DFT results

r2SCAN, harmonic predicts that tetragonal Ho4PdZn3 (P4/mmm) has a lattice vibrational entropy (r2SCAN, T = 298 K) of 367.2 J/(mol K), a r2SCAN maximum zone-center phonon frequency without the nonanalytic correction of 138 cm⁻¹, a frequency of the most unstable phonon mode from r2SCAN (negative, or 0 if all modes are stable) of 0 cm⁻¹, a lowest Γ-point optical phonon frequency (r2SCAN, negative if imaginary) of 45 cm⁻¹, an average phonon frequency (r2SCAN) of 97 cm⁻¹ and a zero-point energy (r2SCAN) of 18.0 meV per atom.